First-principles data

| compound | symmetry | method | energy above the hull (EAH) [meV/atom] | E_coh per atom [eV/atom] | DOS(E_F) [per eV per atom] | Sommerfeld parameter γ from the bare DOS at E_F [mJ/(mol K²)] | D_calc [g cm⁻³] | E_form (SOC) [eV/atom] |
|---|---|---|---|---|---|---|---|---|
| Co3InSn5 | P6/mmm | r2SCAN | 147 | 3.51 | 0.62 | 13.23 | 7.93 | 0.148 |